BaSrTi2O6 in Pm | PET-OMAD-S (machine-learned potential) | unit cell volume: 122.7 Å³ | number of atoms in the cell: 10